{"formula": "rhombohedral Ag3Cu3GaSb", "sg": "R3m", "xc": "GGA-PBE", "cell volume (hexagonal axes, Z = 3) [Å³]": 402.5}
{"formula": "Tl2ZnSnS4", "sg": "C2", "xc": "GGA-PBEsol", "unit cell volume [Å³]": 412.9, "number of atoms in the cell": 16}
{"formula": "orthorhombic Ce3PuO7", "sg": "Cmcm", "xc": "r2SCAN+U", "cell volume (Z = 4) [Å³]": 675.8}
{"formula": "orthorhombic Y3Rh4Zn4", "sg": "Immm", "xc": "r²SCAN", "cell volume (22 atoms) [Å³]": 396.7}
{"formula": "tetragonal MgCdSe2", "sg": "I-42d", "xc": "AM05", "cell volume [Å³]": 439.8, "number of formula units Z": 4}
{"formula": "monoclinic CsKAu", "sg": "C2/m", "xc": "r²SCAN", "unit cell volume (12 atoms) [Å³]": 645.6}
{"formula": "trigonal In2Ga4P3Bi3", "sg": "P3m1", "xc": "PET-OMat-S (machine-learned potential)", "unit cell volume (12 atoms) [Å³]": 346.0}
{"formula": "Cu3Au-type MnNi3", "xc": "GGA-PBEsol", "unit cell volume (4 atoms) [Å³]": 43.05}
{"formula": "K4CuSb3", "sg": "P-1", "xc": "r²SCAN", "conventional cell volume (32 atoms) [Å³]": 1174}
{"formula": "trigonal Ta4MoSi3C8", "sg": "P3m1", "xc": "mBEEF", "conventional cell volume (Z = 1) [Å³]": 198.3}
{"formula": "trigonal Nb4RuRhAl6", "sg": "P-3m1", "xc": "PET-MAD-S 1.6 (machine-learned potential)", "conventional cell volume (12 atoms) [Å³]": 184.2}
{"formula": "tetragonal Ti3MoCu2", "sg": "P4/mmm", "xc": "GGA-PBEsol", "unit cell volume (6 atoms) [Å³]": 86.80}
{"formula": "ZnIn", "sg": "P63/mmc", "xc": "r²SCAN", "volume of the unit cell [Å³]": 84.20, "number of atoms in the cell": 4}
{"formula": "rhombohedral Y3ZrCo6Al2", "sg": "R3m", "xc": "PET-OMat-S (machine-learned potential)", "volume of the unit cell (hexagonal axes) [Å³]": 560.7, "number of atoms in the cell": 36, "volume per atom [Å³]": 15.58}
{"formula": "tetragonal ordered Li0.25Na0.75I", "sg": "I-42m", "xc": "PET-MAD-S 1.6 (machine-learned potential)", "conventional cell volume [Å³]": 648.6, "number of atoms in the cell": 16}
{"formula": "Ta2CN", "sg": "Cmc21", "xc": "MS2", "cell volume V (Z = 4) [Å³]": 175.9}